Simulation summary

## P-62m Pd2Si(0001) on P63/mmc Zr(0001)
r²SCAN+rVV10 results
work of separation: 4.16 J/m^2
shortest interfacial contact distance: 2.76 Å
contact potential difference: 0.14 eV

## BaTiO3(110) [P4mm]/Sb2TeSe2(0001) [R3m] junction
r²SCAN+rVV10 results
work of separation: 0.32 J/m^2
shortest interfacial contact distance: 2.95 Å

## ZnSnP2(110) [I-42d]/AgInS2(110) [I-42d] junction
r²SCAN+rVV10 results
work of separation: 1.52 J/m^2
shortest interfacial contact distance: 2.42 Å
dipole at the interface: -0.20 eV

## I41/amd Sn(100) on P63/mmc Zr(0001), fit 2
r²SCAN+rVV10 results
work of separation: 3.20 J/m^2
shortest interfacial contact distance: 3.06 Å
contact potential difference: -0.272 eV